Computed values

PBEsol run on monoclinic Si5C3SnGe (Cm, no. 8) finished: unit-cell volume (20 atoms) = 280.1 Å³, volume per atom = 14.01 Å³
CHGNet 0.3.0 (machine-learned potential) run on orthorhombic tridymite (SiO2) (C222_1, no. 20) finished: volume of the unit cell = 385.2 Å³, number of formula units Z = 8, volume per atom = 16.05 Å³